compound  space group  system  functional  remark  result
TbTlTe2  R-3m, no. 166  -  r²SCAN+rVV10 and r²SCAN  -  electron polaron coupling constant α 1.78; electron polaron binding energy 28 meV; αh 0.825; polaron binding energy for holes 13 meV; hole-polaron mass m_pol 0.23 m_e; mean polar LO phonon energy 16 meV
Cu3TlNa4F12  Im-3, no. 204  -  r²SCAN+U  -  net magnetic moment μ 0.10 μ_B/atom
PuZnAcO6  P312, no. 149  -  r²SCAN shifted to the HSE06 gap  -  long-wavelength index of refraction 2.21; electronic contribution to the dielectric constant 4.87; real refractive index (589 nm) 2.36; static electronic birefringence 0.063; birefringence at 589 nm 0.095; V-number 7.9
FeCrSrP2  I-4m2, no. 119  -  r2SCAN  -  magnetic moment on the chromium atom 2.70 μB; magnetic moment on the iron atom -2.82 μB; magnetic moment on the phosphorus atom -0.09 μB
TiNbAlC  P63mc  -  r2SCAN  -  ρ_calc 5.270 g/cm3; mean nearest-neighbour distance 2.317 Å; cell parameter a 3.067 Å; cell parameter along the c axis 13.90 Å; minimum Al–neighbor distance d_min 2.873 Å
In2TeSe  P-6m2  -  r²SCAN+SOC  The undoped crystal's own electrons and holes change the coefficient by 10 μV/K or more up to 10¹⁸ per cm³ at 600 K and up to 10¹⁹ at 900 K, and the second set's often at heavier doping and lower temperature too. Those values, of which some even have their sign reversed, hang on the gap, and on giving electrons and holes the same relaxation time. r2SCAN usually makes a gap too narrow. HSE06 gives these bands a gap of 0.59 eV  thermopower S (undoped, T = 300 K) -180 uV/K; thermopower S (undoped, T = 600 K) -109 uV/K; thermopower S (undoped, T = 900 K) -83 uV/K
Sr2CN2Cl2  C2/m, no. 12  nitrogen self-interstitial  r²SCAN with HSE06 band edges  -  ZPL (h⁺ capture at q = 0) 2.93 eV; reorganization energy for hole capture by the q = 0 defect 1.20 eV; average vibrational quantum for hole capture by a center of charge 0 155 meV; classical energy barrier for hole capture by multiphonon emission at charge 0 0.62 eV; emission maximum assuming radiative hole capture by a center of charge 0 1.72 eV; emission linewidth at 300 K for hole capture by the 0 charge state 1.02 eV
ordered Ti2Ga0.5Al2.5  P4/m, no. 83  -  r2SCAN  -  ρ_calc 4.18 g/cm3; E_hull (compound itself excluded from the hull) 12 meV/atom; cohesive energy of the solid 4.42 eV/atom; total DOS at the Fermi energy 0.57 per eV per atom
AuAgBaTe2  Cmme, no. 67  -  optPBE-vdW  -  V/N 31.1 Å^3/atom
ScPd3 contact on 3C-SiC(110)  -  -  r2SCAN  -  interfacial energy per unit area (γ_int) 1.82 J/m^2
ZnCu3  Fm-3m  -  r2SCAN  -  ρ_calc 8.918 g/cm3; mean nearest-neighbour distance 2.492 Å; cell parameter a 5.756 Å; ⟨d⟩ from the Zn site to its 8 NNs 2.492 Å
2H-silver cobalt oxide  P63/mmc, no. 194  at 600 K  r²SCAN+U  -  cutoff frequency for 50% of the phonon heat transport in 100 nm grains 182 1/cm; cutoff frequency for 90% of the phonon heat transport in 100 nm grains 349 1/cm
Cu2GaBS4  I-4  holes  HSE06+SOC  -  maximum S²σ/τ at 300 K 23 ×10¹⁰ W/(m K² s); maximum S²σ/τ at 600 K 56 ×10¹⁰ W/(m K² s); maximum S²σ/τ at 900 K 73 ×10¹⁰ W/(m K² s)
OsBa2OF6  Cc, no. 9  -  r2SCAN  -  m*_DOS (electrons) 5.6 m_e; Nc at 300 K 3.3e+20 cm⁻³; energy of the next same-spin conduction band above the lowest conduction band 0.07 eV; hole eff. mass 4.1 m_e; density-of-states mass md* for holes 16 m_e; NV (300 K) 1.6e+21 cm⁻³
Al2ZnSc3  P4/mmm, no. 123  -  r2SCAN  -  volume-normalised absorption cross-section of a small spherical particle in water over 400–700 nm 15 μm²/μm³; volume-normalised absorption cross-section of a small spherical particle in water over 700–1350 nm 3.4 μm²/μm³
TiNpMnO6  P-31c, no. 163  -  r²SCAN+U shifted to the HSE06 gap  -  long-wavelength index of refraction 2.37; electronic contribution to the dielectric constant 5.62; real refractive index (589 nm) 2.54; static electronic birefringence 0.302; birefringence at 589 nm 0.362; V-number 7.4
ordered RbSe0.5S0.5  Cmcm, no. 63  -  HSE06  -  calculated energy gap 2.04 eV
(1 0 0) Ga2Ti2Hf surface  P4/mbm, no. 127  3.6 Å film  HSE06  -  calculated energy gap 0.00 eV
NiLaBaSe3  Cmcm, no. 63  -  r²SCAN+rVV10  -  largest magnetic moment from the spin density integrated over an atomic sphere 0.87 μB
SiGe (Ge content 78.125%)–Ge heterointerface on a (110) Si0.21875Ge0.78125 substrate  -  -  HSE06+SOC  -  CBM of Ge relative to Si0.21875Ge0.78125 -0.066 eV; VBM of Si0.21875Ge0.78125 relative to Ge -0.228 eV; calculated energy gap of Si0.21875Ge0.78125 0.948 eV; calculated energy gap of Ge 0.654 eV
pseudowollastonite-type strontium metasilicate  -  -  r2SCAN  -  RMS atomic displacement (Sr, a axis, 298 K) 0.084 Å; u_rms(Sr) along b at 298 K 0.085 Å; u_rms,∥c(Sr, 298 K) 0.079 Å; RMS atomic displacement (Si, a axis, 298 K) 0.074 Å; u_rms(Si) along b at 298 K 0.074 Å; u_rms,∥c(Si, 298 K) 0.069 Å
Nb3Te contact on Si(110)  -  -  r²SCAN with HSE06 band edges  this method failed its lab check  n-type SBH 0.51 eV; p-type SBH 0.60 eV
InSn2Au  I4/mmm, no. 139  -  AM05  -  DOS near EF (about ±0.2 eV) 0.396 states/eV per atom
Mo3Al2C(100)/Mo(100)  -  -  r²SCAN+rVV10  -  interfacial work of separation 6.03 J/m^2; shortest interfacial contact distance 2.10 Å; ΔΦ (Mo3Al2C relative to Mo) 0.267 eV
μ-Co7Nb6  -  -  r2SCAN  -  u_rms,∥c(Nb, 298 K) 0.070 Å; root-mean-square displacement of niobium perpendicular to the c axis at 298 K 0.071 Å; u_rms,∥c(Co, 298 K) 0.070 Å; root-mean-square displacement of cobalt perpendicular to the c axis at 298 K 0.066 Å
Rh3Se4  C2/m  -  r2SCAN  -  heat of formation -0.46 eV/atom
ZrTiNi  Pnma  -  r2SCAN  -  reflectance trough wavelength 570 nm; reflectance at the dip minimum 51 %
gamma-tantalum oxynitride  -  -  r2SCAN  -  ρ_calc 8.68 g/cm3; E_hull (compound itself excluded from the hull) 44 meV/atom; cohesive energy of the solid 7.30 eV/atom
B0.42Si0.3N0.19O0.09 glass (2.638 g/cm3)  -  -  r²SCAN+rVV10  a learned potential made the glass; this method failed its lab check; its conductivities tend to be low  Allen–Feldman thermal conductivity κAF at T = 600 K 1.21 W m⁻¹ K⁻¹
Pt2FeV  P4/mmm, no. 123  -  r2SCAN  -  magnitude of the Fe spin magnetic moment with spin-orbit coupling 3.27 μB; magnitude of the Pt spin magnetic moment with spin-orbit coupling 0.19 μB
CsICl2(11-20)/ThOTe(001) interface  -  -  r²SCAN+rVV10 with HSE06 band edges  -  VBM of CsICl2 relative to ThOTe -1.08 eV; CBM of CsICl2 relative to ThOTe 1.59 eV
MoIr4Cr3O20  P1, no. 1  -  r2SCAN  -  max. atomic moment 1.44 μB; saturation magnetization 0.00 T; magnitude of the spin polarisation of the Fermi-level density of states 0.00 %; min(E_non-FM) − EFM -10.4 meV per magnetic atom